Calculated properties

We ran r2SCAN on intermetallic Ta2V3Mn (R-3m, #166) and found that its Vzz at the Ta nucleus is -7.93 ×10²¹ V/m², its asymmetry parameter of the electric field gradient at Ta is 0.00, its Ta quadrupolar coupling magnitude is 608 MHz, its position of the highest-frequency peak in the tantalum NQR spectrum is 130 MHz, its Vzz at the V nucleus is -0.79 ×10²¹ V/m² and its asymmetry parameter of the electric field gradient at V is 0.19.
When CaZn2F6 (calcium zinc fluoride) (P-31m, #162) is calculated with r2SCAN, the a-axis lattice thermal conductivity at 300 K (r2SCAN, phonon BTE) is 5.65 W/mK, the lattice thermal cond. κ_latt ∥ b (T = 300 K, r2SCAN, Boltzmann eq.) is 5.65 W/mK, the c-axis lattice thermal conductivity at 300 K from the Boltzmann transport equation with r2SCAN is 4.16 W/mK, the Λ50 at 300 K (phonon BTE, r2SCAN) is 19.5 nm, the directionally averaged lattice thermal conductivity κl at 300 K for a monoisotopic composition (Peierls–Boltzmann equation, r2SCAN) is 5.19 W/mK and the Γ_4ph/Γ_total of heat-carrying phonons at 300 K (r2SCAN, BTE) is 8.6 %.
When SrRh4Si3 (P4/mmm) is calculated with r2SCAN, the average Bader charge of Sr is 1.37 e, the average Bader charge of Rh is -0.84 e and the average Bader charge of Si is 0.66 e.
We ran r2SCAN+rVV10 on ordered Na1.5Li0.5UTe3 (C2/m, #12) and found that its magnitude of the spin contribution to the uranium magnetic moment in the presence of SOC is 2.07 μ_B.
We ran r2SCAN on NaCl-type BaPo and found that its a-axis lattice thermal conductivity at 300 K (r2SCAN, phonon BTE) is 5.59 W/mK, its lattice thermal cond. κ_latt ∥ b (T = 300 K, r2SCAN, Boltzmann eq.) is 5.59 W/mK, its c-axis lattice thermal conductivity at 300 K from the Boltzmann transport equation with r2SCAN is 5.59 W/mK, its Λ50 at 300 K (phonon BTE, r2SCAN) is 31.0 nm, its directionally averaged lattice thermal conductivity κl at 300 K for a monoisotopic composition (Peierls–Boltzmann equation, r2SCAN) is 5.60 W/mK and its Γ_4ph/Γ_total of heat-carrying phonons at 300 K (r2SCAN, BTE) is 19.0 %.
When a Li atom occupying a Zn lattice site in ordered Cd0.5Zn0.5SiP2 (I-4, #82) is calculated with r2SCAN with HSE06 band edges, the E(0/-) - E_VBM is 0.04 eV and the E_CBM - E(0/-) is 2.09 eV.
We ran r2SCAN on KTi2H2F11 (P-1, #2) and found that its H–F nearest-neighbor distance is 0.95 Å, its Ti–F nearest-neighbor distance is 1.77 Å and its K–F nearest-neighbor distance is 2.65 Å.
When Ba2CuAgN (barium copper silver nitride) (P2_1/m, #11) is calculated with r2SCAN+rVV10, the Vzz at the Cu nucleus is -8.13 ×10²¹ V/m², the asymmetry parameter of the electric field gradient at Cu is 0.78, the Cu quadrupolar coupling magnitude is 43.3 MHz, the position of the highest-frequency peak in the copper NQR spectrum is 23.7 MHz, the Vzz at the Ag nucleus is -15.3 ×10²¹ V/m² and the asymmetry parameter of the electric field gradient at Ag is 0.31.